{"formula": "Y3Ni2Si3", "sg": "Cmcm", "xc": "r²SCAN", "colour CIELAB (L*)": 73, "colour CIELAB (a*)": -4, "colour CIELAB (b*)": 3, "colour CIELAB (C*)": 5}
{"formula": "AgCu3Sr2Sb4", "sg": "P-4m2, tetragonal", "xc": "r²SCAN", "colour CIELAB (L*)": 69, "colour CIELAB (a*)": -2, "colour CIELAB (b*)": -7, "colour CIELAB (C*)": 8}
{"formula": "V5FeRu4", "sg": "P4/mmm", "xc": "r²SCAN", "colour CIELAB (L*)": 80, "colour CIELAB (a*)": 3, "colour CIELAB (b*)": -4, "colour CIELAB (C*)": 5}
{"formula": "Ni3MgB2", "sg": "P6_422, hexagonal", "xc": "r²SCAN", "colour CIELAB (L*)": 77, "colour CIELAB (a*)": 4, "colour CIELAB (b*)": 9, "colour CIELAB (C*)": 9}
{"formula": "AgCu2Mg6", "sg": "Immm, orthorhombic", "xc": "r²SCAN", "colour CIELAB (L*)": 93, "colour CIELAB (a*)": 0.00, "colour CIELAB (b*)": 1, "colour CIELAB (C*)": 1}
{"formula": "Zn3V2", "sg": "I4/mmm, tetragonal", "xc": "r²SCAN", "colour CIELAB (L*)": 79, "colour CIELAB (a*)": 0.00, "colour CIELAB (b*)": -4, "colour CIELAB (C*)": 5}
{"formula": "CrMgNa2H6", "sg": "P4/mmm, tetragonal", "xc": "r²SCAN", "colour CIELAB (L*)": 29, "colour CIELAB (a*)": 10, "colour CIELAB (b*)": -5, "colour CIELAB (C*)": 11}
{"formula": "Zn2Pt2Mg", "sg": "C2/m, monoclinic", "xc": "r²SCAN", "colour CIELAB (L*)": 79, "colour CIELAB (a*)": 4, "colour CIELAB (b*)": 6, "colour CIELAB (C*)": 8}
{"formula": "MgMn4P2", "sg": "Cmmm", "xc": "r²SCAN", "colour CIELAB (L*)": 73, "colour CIELAB (a*)": 6, "colour CIELAB (b*)": 4, "colour CIELAB (C*)": 7}
{"formula": "V2Y3N6", "sg": "I4/mmm, tetragonal", "xc": "r²SCAN", "colour CIELAB (L*)": 68, "colour CIELAB (a*)": 1, "colour CIELAB (b*)": -2, "colour CIELAB (C*)": 2}
{"formula": "PdYb2Ge6", "sg": "Amm2, orthorhombic", "xc": "r²SCAN", "colour CIELAB (L*)": 81, "colour CIELAB (a*)": 1, "colour CIELAB (b*)": 5, "colour CIELAB (C*)": 5}
{"formula": "LaMg10Zn2", "sg": "Fmmm", "xc": "r²SCAN", "colour CIELAB (L*)": 90, "colour CIELAB (a*)": 1, "colour CIELAB (b*)": 1, "colour CIELAB (C*)": 2}